Computed values

DFT (r2SCAN) predicts that ScMnRuAl in F-43m has an energy above the hull (EAH) of 2 meV per atom, an E_coh of 4.81 eV atom⁻¹ and a mass per unit volume of 6.19 g/cm^3.